NdNi2Sb2 in Pnma; DFT (r2SCAN) (remark: 4f moments left out); total spin moment per formula unit: 0.00 μB